Computed values

Ge₁₆HMg₁₆Sb₃₁ (P2) by HSEsol -> magnetic moment 0.00 μB/formula unit
ThCuAsO (P4/nmm) by r2SCAN -> magnetic moment per formula unit 0.00 μB
CoCu2 (P2/m) by r2SCAN (remark: another spin order may be lower) -> magnetic moment 1.80 μB/formula unit
Ag2Sb2MnTe6 (C2/m) by r2SCAN (remark: another spin order may be lower) -> total spin moment per formula unit 3.87 μB
BiFe2AlO6 (R3) by LDA -> magnetic moment 0.00 μB/formula unit
NbO₆Pb₂Ti (P4/mmm) by PBE -> magnetic moment 0.1 μB per formula unit
HfSbY (I4/mmm) by r2SCAN (remark: the magnetic order is undecided) -> total magnetic moment per formula unit 0.23 μB
Ba2CrSbSO5 (I4mm) by LAK (remark: another spin order may be lower) -> total magnetic moment 3.00 μB/formula unit